Calculated properties

r²SCAN gives MgAl7 (Fm-3m, no. 225) a lightness (L*) of 95, a CIELAB a* of -1, a CIE 1976 b* coordinate of 0.00 and a chroma C* of 2. rVV10 predicts that PdTe2Br6 (P-1, no. 2) has an a of 5.131 Å, a lattice parameter b of 6.766 Å, a cell parameter along the c axis of 9.172 Å, a mass per unit volume of 4.673 g/cc, a ⟨d_NN⟩ of 2.546 Å and a min. Te–1NN distance of 2.551 Å. PBEsol+D3(BJ) predicts that LuSbCl6 (C2, no. 5) has a wavenumber of the lowest-lying optical phonon at the Brillouin zone centre (negative if imaginary) of 22.15 cm⁻¹. r²SCAN+rVV10 gives InGa3Se4 (P63mc) (at 300 K) a phonon thermal conductivity (κ_ph) of 11 W m-1 K-1, an isotopically pure κ_ph of 12 W m-1 K-1, a lattice thermal conductivity at a grain size of 100 nm of 6.1 W m-1 K-1, a phononic thermal diffusivity of 7.3 mm²/s, a volumetric heat capacity at constant volume of 1.53 MJ/(m³ K) and a heat-capacity-weighted anharmonic phonon linewidth as a percentage of frequency of 0.77. r²SCAN+rVV10 with HSE06 band edges predicts that TiAl(101) in contact with LiYF4(112) has an n-SBH of 3.47 eV. r²SCAN gives Pd2CuZn6 (P6/mmm, no. 191) a width of the energy range where the principal components of Re ε differ in sign of 0.00 eV and a ⟨ε_2^inter⟩ (800–2500 nm) of 24. r²SCAN predicts that Mg3Pd3Zn2 (Immm, no. 71) has a partial DOS of Pd 4d states at E_F per eV and Pd atom of 0.099 and a partial DOS of Zn 3d states at E_F per eV and Zn atom of 0.004. HSE12s predicts that Sn substituting for Ga in LaPd4Ga (Cmmm) (25% Sn) has a near-Fermi-level density of states (DOS, window half-width ≈ 0.4 eV) of 0.316 states/eV per atom. r²SCAN predicts that HgGa4Sb4Te (R3m, no. 160) (remark: without LO-TO splitting) has a highest optical phonon frequency at Γ of 222 cm⁻¹. r²SCAN+U gives Ag3MnCl2F6 (C2/m, no. 12) an electric field gradient V_zz at Mn of -1.81 ×10²¹ V/m², a η of the EFG at Mn of 0.43, a magnitude of the Mn quadrupole coupling constant of 14.4 MHz, a highest nuclear quadrupole resonance frequency of manganese of 4.19 MHz, an electric field gradient V_zz at Cl of 14.3 ×10²¹ V/m² and a η of the EFG at Cl of 0.33. r²SCAN+rVV10 predicts that RbNaBeCl4 (P2_1/m, no. 11) has a cell volume per atom of 24.3 A^3/atom. SevenNet-l3i5 (machine-learned potential) gives LaYCN2O2 (P3m1, no. 156) (external pressure of 5 GPa) a wavenumber of the lowest-lying optical phonon at the Brillouin zone centre (negative if imaginary) of 101.6 cm⁻¹. r²SCAN with HSE06 band edges gives O vacancy in O3-NaRhO2 (R-3m) a (0/-) acceptor level above the valence band of 2.43 eV, a (0/-) acceptor level below the conduction band of 0.79 eV, a (-/2-) double acceptor level above the valence band of 2.87 eV and a (-/2-) double acceptor level below the conduction band of 0.35 eV. r²SCAN+U predicts that MgCoO3 (P-1, no. 2) has an antiferromagnetic-to-paramagnetic transition temperature of 21 K, a mean-field ordering temperature of 35 K, a Weiss temperature of -31 K, a total magnon bandwidth W_mag of 20 meV, a maximum magnon velocity v_max of 7.3 km/s and a smallest spin wave velocity of 2.6 km/s. r²SCAN gives SrMg2Pd (Cmcm) a (1/ρ)(dρ/dT) at room temperature of 0.36 % per K, a resistivity ρ at T = 77 K of 2.9 μΩ·cm, a lowest 8 nm nanowire resistivity among the three axes at room temperature of 20 μΩ·cm, a current-weighted average electron MFP ⟨ℓ⟩ at room temperature of 11 nm, a τ_Drude (300 K) of 14 fs and an electron thermal conductivity k_e at room temperature (WF law) of 44 W m-1 K-1. GGA-PBEsol predicts that L12 CrPd3 (under +6.75% shear between [110] and [001]) (remark: not the ground state) has a wavenumber of the lowest-lying optical phonon at the Brillouin zone centre (negative if imaginary) of 134.3 cm⁻¹.